Simulation summary

According to TM, the point defect Ag(Mg) in MgCuIn4 (I4/mcm, #140) (1 in 4) (remark: doubtful: it includes the strain energy of another functional's geometry) has a substitution energy E_sub of 0.0 eV.
According to PBEsol, the point defect C(P) (next to 4 Nb, 4 P and 1 Ta) in ordered Ta0.5Nb0.5SiP (P4mm, #99) (1 in 16) has a substitution energy E_sub of 3.4 eV.
According to PBEsol, the point defect N(O) (site 1 of 3) in Mg5ZnO6 (R32, #155) (1 in 24) has a substitution energy E_sub of 5.9 eV.
According to r2SCAN+SOC, the point defect Si(Al) (site 1 of 3) in Mg5Al9 (R-3m, #166) (1 in 36) (remark: doubtful: it includes the strain energy of another functional's geometry) has a substitution energy E_sub of 0.4 eV.